Computed values

Tl2MoBr4Cl2 (No. 12) by r²SCAN+U+rVV10 => Curie–Weiss temperature -15 K
K2CoCl4 (No. 11) by r²SCAN+U+rVV10 => Curie–Weiss temperature -3.8 K
Cs2RuBr2F4 (No. 69) by r²SCAN+rVV10 => Curie–Weiss temperature -13 K
TlGdI4 (No. 2) by r²SCAN+rVV10 => Curie–Weiss temperature 1.8 K